DFT results

According to r2SCAN+rVV10, Y$_2$ScS$_3$ (P-3m1) has a total spin moment of 0.00 μB/formula unit.
According to r2SCAN+rVV10, Cu$_9$Sc$_5$Se$_{12}$ (Pm) has a total magnetic moment per formula unit of 0.00 μB.